formula & space group & method & result \\
\hline
PrSbO4 & P2_1/c, no. 14 & DFT (r2SCAN) & C11 151 GPa; C12 55.5 GPa; C13 80.0 GPa; C22 147 GPa; C23 65.3 GPa; C33 214 GPa \\
Mg2Zn3SeS4 & I-4m2, no. 119 & DFT (r2SCAN) & C11 114 GPa; C12 31.0 GPa; C13 56.2 GPa; C33 92.2 GPa; C44 34.4 GPa; C66 15.9 GPa \\
Y3NiTe & C2/m, no. 12 & r2SCAN+rVV10 & C46 -1.7 GPa \\
TiTa2Ge6 & C222 & DFT (r2SCAN) & C11 302 GPa; C12 57.9 GPa; C13 67.4 GPa; C22 296 GPa; C23 75.0 GPa; C33 385 GPa \\